Formula & Space group & Case & expt. & Functional & Remark & Result \\
\hline
YPdAs & Pnma & p-type conduction & - & r2SCAN with spin–orbit coupling & The undoped crystal's own electrons and holes change the coefficient by 10 μV/K or more up to 10¹⁹ per cm³ at 300 K, up to 10²⁰ at 600 K and up to 10²⁰ at 900 K, and the second set's often at heavier doping and lower temperature too. Those values, of which some even have their sign reversed, hang on the gap, and on giving electrons and holes the same relaxation time. r2SCAN can close a real gap. HSE06 gives these bands a gap of 0.02 eV & peak thermoelectric power factor per relaxation time at 300 K for a thermopower magnitude of 100 μV/K or more 4.6 ×10¹⁰ W/(m K² s) \\
NaCrVSe$_{4}$ & Pm & - & - & r²SCAN & - & energy above the convex hull 32 meV atom⁻¹; cohesive energy E$_{c}$ 3.73 eV/atom; density ρ 4.56 g/cm³ \\
La$_{3}$Y$_{3}$Al$_{22}$ & Cm & - & - & r²SCAN & - & 46 component of the elastic stiffness tensor in Voigt notation 0.1 GPa \\
Ta$_{3}$SeI$_{3}$Br$_{4}$ & P3m1 & - & - & HSE & - & calculated energy gap 1.50 eV \\
Mg$_{2}$CdV$_{2}$O$_{8}$ & P2$_{1}$/c & - & - & r2SCANh & - & calculated smallest valence-to-conduction band separation at the same k-point 4.07 eV; density ρ 3.90 g/cm³; energy relative to the most stable decomposition products 55 meV atom⁻¹ \\
BaTe2 & C2/m & - & - & r2SCAN+rVV10 & - & calculated lowest direct bandgap including spin-orbit interaction 0.30 eV \\
Sc4Ga2O & - & (100) film, about 8 Å thick (on the ordered crystal's own axes), with Al for the outermost Sc & - & GGA-PBEsol & - & density of states within about 0.2 eV of the Fermi energy 0.719 states/eV per atom \\
chalcopyrite AgInSe2 & I-42d & +2.4% uniaxial strain along [001] & unstrained AgInSe2 (chalcopyrite, I-42d): refractive index = 2.62 (at 10600 nm) & HSE & - & strong-absorption edge at α = 10 × 10⁴ cm⁻¹ 2.516 eV; 589 nm reflectivity 21.68 %; refractive index at a wavelength of 589 nm 2.705; k (589 nm) 0.298; refractive index at a wavelength of 193 nm 2.240; k (193 nm) 1.522 \\